Task: estimate the rVV10 result for rock-salt AgBr (space group Fm-3m).
Answer: ΔE_f -0.3 eV/atom
Experiment gives AgBr (Fm-3m) a formation enthalpy of -99 kJ/mol (298 K).

Q: What does DFT-r2SCAN give for tetragonal Rb2CuAuH6 (space group No. 139)?
A: The ΔE_f is -0.2 eV/atom.